At the r2SCAN level, CdMg3O4 (#25) shows a conventional cell volume (8 atoms) of 102.6 Å³.